## tetragonal Fe2SnSi3 [I4mm, #107]
AM05 results
remark: doubtful: it includes the strain energy of another functional's geometry
FeSi2–FeSn2 mixing energy (P4/mmm endmembers as reference): 109.9 meV/atom